DFT results

Sc2Fe3Si3 (Im-3m, no. 229) by DFT (r2SCAN) -> unit cell volume 497.3 Å³, number of formula units Z 4